First-principles data

According to DFT-HSE06, monoclinic Fe$_{2}$Pd$_{2}$Ni$_{5}$ in C2/m, monoclinic has a magnetic moment of 11.69 μB/formula unit.
According to r2SCAN+rVV10, orthorhombic BiAlS$_{3}$ in Ama2, orthorhombic has a magnetic moment of 0.00 μB/formula unit.
According to r2SCAN+rVV10, rhombohedral Pm$_{2}$Ac$_{2}$AsS$_{2}$F$_{2}$ in R$\bar{3}$m, rhombohedral (remark: 4f moments left out) has a magnetic moment of 0.68 μB/formula unit.
According to DFT-r2SCAN, tetragonal Fe$_{5}$Ga$_{2}$Al in I4/mmm, tetragonal has a magnetic moment of 12.20 μB/formula unit.
At the rVV10 level, B2 LuIr in Pm$\bar{3}$m, cubic shows a magnetic moment of 0.00 μB/formula unit.
According to DFT-r2SCAN, CuZn3O(PO4)2 in C2/m has a magnetic moment of 0.00 μB/formula unit.
At the DFT-PBEsol level, spinel ZnMn$_{2}$O$_{4}$ (remark: in its own antiferromagnetic order) shows a magnetic moment of 0.00 μB/formula unit.
According to DFT-r2SCAN, FeCo3Cu3O8 in R-3m (remark: another spin order may be lower) has a magnetic moment of 10.2 μB/formula unit.
At the DFT-r2SCAN level, RhCuZn2 in Fm-3m shows a magnetic moment of 0.00 μB/formula unit.
According to DFT-r2SCAN, rhombohedral PbLa$_{2}$O$_{4}$ in R$\bar{3}$m, rhombohedral has a magnetic moment of 0.00 μB/formula unit.
According to r2SCAN+rVV10, monoclinic RbY$_{2}$SbS$_{5}$ in P2$_{1}$/m, monoclinic has a magnetic moment of 0.00 μB/formula unit.
At the DFT-r2SCAN level, BiNbO4 in C2/c shows a magnetic moment of 0.00 μB/formula unit.
At the DFT-r2SCAN level, orthorhombic LiMg$_{2}$Ag$_{2}$ in Cmcm, orthorhombic shows a magnetic moment of 0.00 μB/formula unit.
At the DFT-r2SCAN level, monoclinic AgZrGe$_{2}$O$_{7}$ in C2, monoclinic shows a magnetic moment of 0.00 μB/formula unit.
At the DFT-PBEsol level, tetragonal SrRh$_{2}$B$_{2}$ in I4/mmm, tetragonal shows a magnetic moment of 0.00 μB/formula unit.
According to optB88-vdW, orthorhombic Hf$_{2}$ZrFe$_{6}$Al$_{3}$ in Immm, orthorhombic (remark: another spin order may be lower) has a magnetic moment of 2.4 μB/formula unit.